Simulation summary

| crystal | symmetry | method | real part ε_1 of the complex permittivity for 633 nm light | imaginary dielectric function ε_2(633 nm) |
|---|---|---|---|---|
| Zr₂NiPt intermetallic | P2₁/m, #11 | DFT (r2SCAN) | 0.42 | 19 |
| Pd4AuIn3 | P4/mmm | DFT (r2SCAN) | -6.3 | 5.8 |
| MnFeRuGe (manganese iron ruthenium germanide) | F4̄3m, #216 | DFT (r2SCAN) | 5.9 | 20 |
| LiCaPt2Si2 | P-3m1 | DFT (r2SCAN) | -9.7 | 11 |
| Mg₄PtAu intermetallic | R3̄m, #166 | DFT (r2SCAN) | -19 | 14 |
| Sr2Pd4As3P | P-4m2 | DFT (r2SCAN) | -7.4 | 8.1 |
| Y₄RhAl intermetallic | F4̄3m, #216 | DFT (r2SCAN) | 3.3 | 16 |
| MgNiAl intermetallic | Imma, #74 | DFT (r2SCAN) | -5.2 | 19 |
| Sc5Sn3 | P63/mcm | DFT (r2SCAN) | -0.58 | 21 |
| In₃Ga₂Sn₃ intermetallic | Immm, #71 | DFT (r2SCAN) | -44 | 25 |
| PtAg3 | R-3m | DFT (r2SCAN) | -13 | 9.0 |
| CrFe₂AlC (chromium iron aluminum carbide) | P4/mmm, #123 | DFT (r2SCAN) | 1.3 | 18 |